Calculated properties

With DFT-HSE06, we obtain for Mg2SiS4 in I-42m a computed VBM–CBM gap of 4.75 eV.
Calculations on ZrTiTe4 in C2/m with DFT-HSE06 yield a computed VBM–CBM gap of 0.00 eV.